First-principles data

Nb<sub>2</sub>W<sub>2</sub>Mo (C2/m) by PET-MAD-S 1.6 (machine-learned potential) -> unit-cell volume 166.9 Å³, number of atoms in the cell 10
gamma-iron disilicide by TM -> unit cell volume (12 atoms) 151.6 Å³
SrMg<sub>2</sub>Sb<sub>2</sub> (P-3m1) by LDA -> unit cell volume (5 atoms) 142.6 Å³
ThTaON2 (Pnma) by r²SCAN -> volume of the conventional unit cell 261.8 Å³, number of atoms in the cell 20
ThSc<sub>2</sub>ZrSb<sub>2</sub> (P222<sub>1</sub>) by r2SCAN+rVV10 -> cell volume (Z = 2) 304.0 Å³, volume per atom 25.33 Å³
AgGaSe2 (R-3m) by r2SCAN+D3(BJ) -> volume of the unit cell (hexagonal axes, 12 atoms) 238.8 Å³, volume per atom 19.90 Å³
Mg<sub>2</sub>CdZnS<sub>4</sub> (R3m) by PET-OMAD-S (machine-learned potential) -> unit cell volume (hexagonal axes) 421.3 Å³, number of formula units Z 3
NpPuTe<sub>6</sub> (Amm2) by r2SCAN+rVV10 -> unit cell volume (16 atoms) 490.2 Å³
NbMo3Co3 (P-6m2) by SOGGA -> volume of the unit cell 91.78 Å³, number of atoms in the cell 7
LaFe<sub>2</sub>C<sub>2</sub> (I4/mmm) by optPBE-vdW -> conventional cell volume (10 atoms) 125.7 Å³, volume per atom 12.57 Å³
Mn<sub>5</sub>Al (Cmmm) by r²SCAN -> unit cell volume (12 atoms) 165.6 Å³
In<sub>3</sub>SbSe<sub>3</sub> (R3m) by optB86b-vdW -> cell volume V (hexagonal axes) 603.3 Å³, number of atoms in the cell 21
D024 TiNi<sub>3</sub> by PBE0 -> unit cell volume 181.0 Å³, number of atoms in the cell 16
CsTmS2 (R-3m) by GGA-PBEsol -> volume of the unit cell (hexagonal axes) 331.1 Å³, number of atoms in the cell 12
Fr2SbCl5 (I4mm) by r2SCAN+rVV10 -> cell volume V (16 atoms) 570.1 Å³
Al<sub>4</sub>N<sub>3</sub>P (P-43m) by PET-MAD-S 1.6 (machine-learned potential) -> volume of the conventional unit cell (Z = 1) 100.8 Å³, volume per atom 12.60 Å³
Cu<sub>2</sub>CoO<sub>4</sub> (Fd-3m) by r2SCAN+U+rVV10 -> unit cell volume 557.8 Å³, number of formula units Z 8
GdCoB2 (Cc) by GGA-PBEsol -> unit cell volume 213.0 Å³, number of formula units Z 4
Li3Ag3PbBr8 (R3m) by r2SCAN+rVV10 -> cell volume V (hexagonal axes) 2190 Å³, number of formula units Z 6
cubic rhenium trioxide (Pm-3m) by MACE-MPA-0 (machine-learned potential) -> volume of the unit cell 54.47 Å³, number of atoms in the cell 4
Mo<sub>3</sub>AlGa<sub>2</sub>Sb<sub>3</sub> (Fmm2) by r²SCAN -> unit-cell volume 617.5 Å³, number of atoms in the cell 36
SnPb<sub>5</sub>Si<sub>2</sub> (I-4) by r²SCAN -> conventional cell volume 555.5 Å³, number of atoms in the cell 16, volume per atom 34.72 Å³
KBaBi<sub>2</sub>MnFe<sub>3</sub>O<sub>10</sub> (Imm2) by r²SCAN -> unit-cell volume 475.6 Å³, number of formula units Z 2
Bi<sub>12</sub>PtIr<sub>15</sub>Sb<sub>5</sub>S<sub>15</sub> (R3) by r2SCAN+rVV10 -> conventional cell volume (hexagonal axes) 2814 Å³, number of formula units Z 3, volume per atom 19.54 Å³